tetragonal KAgC2 (P4/mmm, no. 123) / r2SCAN shifted to the HSE06 gap / onset of direct absorption at 1 per μm 3.94 eV / calculated onset above band gap 0.62 eV / onset of direct absorption at 10 per μm 3.98 eV / direct absorption at 589 nm 0.00 per μm / efficiency of an ideal solar cell 0.5 μm thick by direct absorption 0.1 %
TiW (Pmmn), (001) surface, ending in TiW over W / r2SCAN / work function 4.69 eV
P_Si at the CaF2/Si(111) heterointerface, 1.95×10¹⁴ atoms/cm² / HSE06 (remark: an idealized interface; this method failed its lab check) / segregation energy (from the interior of Si) -0.31 eV
monoclinic Nb2PdS6 (C2/m, no. 12), holes / r2SCAN with spin–orbit coupling (remark: The undoped crystal's own electrons and holes change the coefficient by 10 μV/K or more up to 10²⁰ per cm³ at 300 K, up to 10²⁰ at 600 K and up to 10²¹ at 900 K, and the second set's often at heavier doping and lower temperature too. Those values, of which some even have their sign reversed, hang on the overlap, and on giving electrons and holes the same relaxation time. r2SCAN can close a real gap. HSE06 gives these bands a gap of 0.01 eV) / Seebeck coefficient at 900 K (doping 1e+18 per cm³) -20 μV/K / Seebeck coefficient at 900 K (doping 1e+19 per cm³) -20 μV/K / Seebeck coefficient at 900 K (doping 1e+20 per cm³) -18 μV/K / Seebeck coefficient at 900 K (doping 1e+21 per cm³) 7 μV/K